Within r²SCAN+rVV10, Zr4N (space group Cmce) is found to have a unit-cell volume of 387.2 Å³ and a number of atoms in the cell of 20. Within DFT (PBEsol), Mn5B2 (space group C2/c, monoclinic) is found to have a conventional cell volume of 254.4 Å³ and a number of atoms in the cell of 28. Within DFT (PBEsol), PbCd3Zn2Se6 (space group Cm) is found to have a unit cell volume (24 atoms) of 632.1 Å³. tetragonal SrSnO3 (space group I4/mcm) was studied in PBEsol+D3(BJ), where its unit cell volume (20 atoms) equals 259.1 Å³ and its volume per atom equals 12.96 Å³. Within r2SCAN meta-GGA, CrB-type calcium monosilicide is found to have a cell volume of 189.6 Å³, a number of atoms in the cell of 8 and a volume per atom of 23.70 Å³. Within BEEF-vdW, Ga4P3N (space group Pm-3m, cubic) is found to have a unit cell volume (8 atoms) of 125.7 Å³. Within r2SCAN meta-GGA, Ca3Ru (space group P-3m1, trigonal) is found to have a unit-cell volume (Z = 6) of 858.7 Å³. Mo2SiO5 (space group C2, monoclinic) was studied in r2SCAN meta-GGA, where its cell volume equals 1859 Å³ and its number of formula units Z equals 20.